DFT results

Task: estimate the r2SCAN result for Li2AlH5 [Cmcm].
Answer: unit-cell volume 300.8 Å³ and number of atoms in the cell 32

Q: What does r2SCAN give for Ti6C5 [No. 12]?
A: The unit-cell volume is 245.1 Å³ and the number of formula units Z is 2.

Task: estimate the r2SCAN result for OsPuB2 [No. 62].
Answer: unit-cell volume 200.5 Å³ and number of formula units Z 4

Task: estimate the r2SCAN result for Li5BeZnGe2 [P3m1].
Answer: unit-cell volume 120.4 Å³ and number of atoms in the cell 9

Task: estimate the PBEsol result for TiIr [Pm-3m].
Answer: unit-cell volume 29.36 Å³ and number of atoms in the cell 2

Task: estimate the PET-OMAD-S (machine-learned potential) result for VTa3Hf2C6 [No. 156].
Answer: unit-cell volume 131.4 Å³ and number of formula units Z 1

Q: What does PET-OMAD-S (machine-learned potential) give for AlN [No. 216]?
A: The unit-cell volume (8 atoms) is 83.99 Å³ and the volume per atom is 10.50 Å³.

Q: What does LDA give for Mg2SeBr2 [No. 164]?
A: The unit-cell volume (Z = 1) is 115.6 Å³.

Q: What does MS1 give for ScB3N4 [Amm2]?
A: The unit-cell volume (16 atoms) is 130.4 Å³ and the volume per atom is 8.149 Å³.

Q: What does r2SCAN give for tetragonal ZrO2?
A: The unit-cell volume (Z = 2) is 67.80 Å³ and the volume per atom is 11.30 Å³.

Q: What does r2SCAN give for L21 Fe2MnGa [Fm-3m] (remark: not the ground state)?
A: The unit-cell volume (Z = 4) is 198.8 Å³.

Task: estimate the rigid-ion Morse (force field) result for Sc2Si2O7 [No. 14].
Answer: unit-cell volume (22 atoms) 252.9 Å³